Simulation summary

compound	symmetry	case	measured	method	remark	ΔEf [eV/atom]
CoTaSi	F-43m, no. 216	-	-	r2SCAN	-	-0.61
CrAlCoBSe6	P-3, no. 147	-	-	r²SCAN+rVV10	-	-0.56
Au2Nb	P6/mmm, no. 191	-	-	PBEsol	-	-0.20
Cu2GaSeS2	Cc	-	-	r2SCAN	-	-0.54
InAl3PAs3	Cm, no. 8	-	-	r2SCAN	-	-0.23
Y2Ir2Zn3	C2/m	-	-	r2SCAN	-	-0.65
USc3Rb3S8	R-3m, no. 166	-	-	r²SCAN+rVV10	-	-1.98
ZnMgC	P4/nmm, no. 129	1/1 superlattice	-	TM	-	0.42
Cs3VCl7	P4/mbm	-	-	r²SCAN+U+rVV10	-	-1.88
copper(II) hexafluorotitanate	Fm-3m, no. 225	-	-	SevenNet-0 (machine-learned potential)	-	-2.64
Ag2O	P42/mnm	-	Ag2O (Pn-3m): formation enthalpy -30.56 kJ/mol (298 K)	LDA	-	-0.09
AuKC2N2	R-3m, no. 166	-	-	HSE06	-	-0.13
PtPdGe	F-43m, no. 216	-	-	RPA@r²SCAN	-	-0.40
C10H14Cl6N4Sn	P-1, no. 2	-	-	r²SCAN+rVV10	-	-0.41
RuLaP	P4/nmm, no. 129	-	-	HSE06	doubtful: it includes the strain energy of another functional's geometry	-1.23
Ga2InAg	C2/m, no. 12	-	-	r2SCAN	-	0.08